Calculations on Ni₃AlSi₂ in #164 with DFT (r2SCAN) yield a plasma frequency of 6.12 eV, a rms Fermi velocity of 8.40 ×10⁵ m/s, a resistivity times mean free path of 11.1 ×10⁻¹⁶ Ω m², a lowest plasma frequency of 5.73 eV, a highest plasma frequency of 6.31 eV and a resistivity times mean free path along best axis of 10.6 ×10⁻¹⁶ Ω m².
Calculations on a nitrogen-for-sulfur substitution in kesterite AZTS with r²SCAN with HSE06 band edges yield a zero phonon line (electron capture at charge 0) of 0.92 eV, a relaxation energy (electron capture at charge 0) of 0.17 eV, a mean phonon energy (electron capture at charge 0) of 38 meV, a lower bound on the Huang Rhys factor (electron capture at charge 0) of 4.5, a classical barrier to nonradiative capture (electron capture at charge 0) of 0.80 eV and an emission peak if radiative (electron capture at charge 0) of 0.75 eV.
With hybrid DFT (HSE06), we obtain for RbCdSbBr₆ in #149 a calculated least direct gap of 3.69 eV, a calculated band gap with spin-orbit coupling of 3.39 eV and a calculated least direct gap with spin-orbit coupling of 3.39 eV.
Calculations on RbAlH2 in Pnma with DFT (r2SCAN) yield an energy above hull of 3 meV/atom, a cohesive energy of 2.50 eV/atom and a density of 2.26 g/cm³.